Crystal; Space group; Case; Functional; Remark; Result
orthorhombic Bi2 Ca1 O4; Fdd2, no. 43; -; r2SCAN meta-GGA; -; K0 84 GPa
monoclinic Mo3 Ti2 V2; C2/m, no. 12; -; r2SCAN meta-GGA; -; "C11 277 GPa; C12 116 GPa; C13 122 GPa; C22 301 GPa; C23 104 GPa; C33 243 GPa"
tetragonal Ti3Ge(110)/rhombohedral Al2O3(01-12) junction; -; -; r2SCAN+rVV10; this method failed a lab check: work of separation; work of interfacial separation 2.43 J m-2
ferroelectric LiTaO3; R3c; Zr on Li's site; r2SCAN with HSE06 band edges; -; "unpaired-spin count for q = +3 0.00; unpaired-spin count for q = +2 1; unpaired-spin count for q = +1 0.00"
triclinic Cr4 F11 O1; P1, no. 1; -; r2SCAN+U; -; "density of states effective mass for electrons 14 m_0; conduction band effective density of states Nc at 300 K 1.3e+21 cm⁻³; energy difference from the first conduction band to the next with the same spin 1.32 eV; energy offset to the CBM of the other spin channel 2.26 eV; hole effective mass mh* 41 m_0; mdh* 15 m_0"
monoclinic ordered AgTe0.5S1.5; Cc, no. 9; -; r2SCAN meta-GGA; -; "max. EO coefficient rij 9.22 pm/V; (n³r)_max 178 pm/V; maximum electro-optic figure of merit n³r/ε (ε along the field) 17.6 pm/V"
beta-Ag2CdI4 (101); I-42m, no. 121; 17.0 Å slab; HSE06 hybrid DFT; -; CBM depth below vacuum 3.6 eV
orthorhombic Al1 C2 Hf4; Cmcm, no. 63; -; r2SCAN meta-GGA; -; "C44 92.9 GPa; C55 140 GPa; C66 161 GPa"